DFT-PBE run on ThOF2 (space group P21/c) finished: magnetic moment per formula unit = 0.00 μB